DFT results

At the DFT-r2SCAN level, Ba2MnZn2F10 (C2/m) shows a magnetic moment of 0.00 μB per formula unit.

According to DFT-PBEsol, Sr2RuSnO6 (P4/mmm) has a net magnetic moment per formula unit of 0.00 μB.

At the DFT-r2SCAN level, Mn2Fe4GeGa (Amm2) (remark: another spin order may be lower) shows a magnetic moment of 14.56 μB per formula unit.

According to DFT-HSE06, NaCu2P (R-3m) has a net moment of 0.00 μB/formula unit.

According to DFT-r2SCAN, SrLaAl (P2/m) has a net magnetic moment of 0.00 μB/formula unit.

At the DFT-PBEsol level, VAg2 (Cmcm) shows a total magnetic moment per formula unit of 0.00 μB.

According to DFT-r2SCAN, YCo3B2 (P6/mmm) has a total spin moment per formula unit of 0.00 μB.

At the DFT-r2SCAN level, GdOs2CP (Cmcm) shows a magnetic moment of 0.00 μB/formula unit.

According to r²SCAN+rVV10, Mo4Te5Se3 (Pm) has a net moment of 0.00 μB per formula unit.

According to DFT-r2SCAN, LiCdFeF6 (P-31c) has a magnetic moment per formula unit of 0.00 μB.

According to DFT-HSE06, Sc2TeSe2 (Immm) has a net moment of 0.00 μB per formula unit.

According to SCAN0, BaPbFeNbO6 (F-43m) (remark: another spin order may be lower) has a magnetic moment of 5.0 μB/formula unit.

According to DFT-r2SCAN, LaPdGe2 (Cmcm) has a net moment of 0.00 μB per formula unit.

According to DFT-r2SCAN, HfZrO2 (P-6) has a total magnetic moment of 0.00 μB per formula unit.

At the DFT-r2SCAN level, La2Ni3 (Cmce) shows a total magnetic moment per formula unit of 0.00 μB.

At the DFT (LDA) level, FeTe5 (Cmmm) (remark: another spin order may be lower) shows a net moment of 1.55 μB per formula unit.